Computed values

rhombohedral Ti₅Al₂C₂N (R3̄m) was studied in r2SCAN, where its occupation n_3d per Ti atom equals 2.8, its normalized first moment of the occupied Ti 3d projected density of states about E_F equals -2.56 eV, its occupation n_3p per Al atom equals 2.3, its normalized first moment of the occupied Al 3p projected density of states about E_F equals -2.72 eV, its occupation n_2p per C atom equals 3.3 and its normalized first moment of the occupied C 2p projected density of states about E_F equals -3.31 eV.

Within r2SCAN, ScMoB2 (Amm2) is found to have an occupation n_3d per Sc atom of 1.9, a normalized first moment of the occupied Sc 3d projected density of states about E_F of -2.18 eV, an occupation n_4d per Mo atom of 5.1, a normalized first moment of the occupied Mo 4d projected density of states about E_F of -2.51 eV, an occupation n_2p per B atom of 2.5 and a normalized first moment of the occupied B 2p projected density of states about E_F of -3.81 eV.